Calculated properties

Rh4Co (space group C2/m, monoclinic) by r2SCAN (remark: doubtful) -> unit cell volume 132.8 Å³, number of atoms in the cell 10